When CsPbAsO4 (P21/m) is calculated with r2SCAN shifted to the HSE06 gap, the n (λ = 589 nm, E nearly ⊥ ab) is 1.80, the refractive index n along [010] at λ = 589 nm is 1.82 and the n(589 nm) at 6° from the a axis is 1.84.
We ran hybrid DFT (HSE06) on ScFeCo2Sb2 (Pmn21) and found that its calculated electronic band gap is 0.00 eV.
When Na3AsS4 (I-42m) is calculated with evGW@r2SCAN, the calculated electronic band gap is 5.29 eV.
When LaPt4Bi (F-43m) is calculated with DFT (r2SCAN), the plasma frequency is 2.92 eV, the rms electron group velocity at EF is 4.24 ×10⁵ m/s and the ρλ is 27.6 ×10⁻¹⁶ Ω m².
When the Sb_Si-V_Si associate in zincblende Si0.5Ge0.5 (ordered mixed crystal) is calculated with hybrid DFT (HSE06) (remark: Sb_Si–v_Si(+1) can rearrange into a lower defect; Sb_Si–v_Si(0) can rearrange into a lower defect; Sb_Si–v_Si can rearrange into a lower defect), the (1+/0) defect level above the top of the valence band is 0.26 eV and the donor ionization energy (1+/0) is 0.83 eV.
When Ti2FePt (P4/mmm) is calculated with DFT (r2SCAN), the resistivity–mean free path product along the worst axis is 48.2 ×10⁻¹⁶ Ω m².
When Tl4UO2(CO3)3 (C2/c) is calculated with DFT (r2SCAN), the shear modulus is 8.7 GPa, the E is 23.5 GPa, the lateral contraction ratio ν is 0.35, the ρ is 6.63 g/cm3, the incompressibility K is 25.7 GPa and the universal elastic anisotropy index is 0.39.
We ran DFT (r2SCAN) on the (010) surface of MgNiSi (Pnma) (thickness t = 7.9 Å) and found that its vacuum work function is 4.40 eV.
When the (100) surface of ordered Cd0.25Zn0.75S (Pmn21) (thickness t = 9.6 Å) is calculated with hybrid DFT (HSE06), the surface electron affinity is 3.37 eV.
When Sc3CoRh2Pt6 (C2/m) (-1.2% biaxial strain in the (001) plane) is calculated with PBEsol+DMFT, the largest lasting magnetic moment of any d shell in the paramagnetic regime is 1.630 μB, the max. instantaneous d moment is 1.875 μB and the quasiparticle mass enhancement is 2.698.
When Co6Pd3Se8 (R-3m) (double counting: fixed, bands: r2scan, kelvin: 600) is calculated with r2SCAN+DMFT at 600 K with a fixed double counting, paramagnetic, the band gap of the paramagnetic state from DMFT is 0.0 eV, the maximum persistent local magnetic moment along one axis in the paramagnetic state (DMFT) is 0.35 μB and the largest instantaneous local magnetic moment along one axis from DMFT is 1.56 μB.
When Ca4BiAsN (I4mm) is calculated with r2SCAN+rVV10, the N(EF) with SOC is 0.44 per eV per atom.